Calculated properties

formula & space group & functional & result \\
\hline
NbBO$_{4}$ & I4$_{1}$/amd, #141 & DFT (r2SCAN) & average on-site force constant of Nb 527 N/m; average on-site force constant of B 436 N/m; average on-site force constant of O 335 N/m \\
ZrIr3B4 & P63/m & DFT (r2SCAN) & average on-site force constant of Zr 232 N/m; average on-site force constant of Ir 272 N/m; average on-site force constant of B 170 N/m \\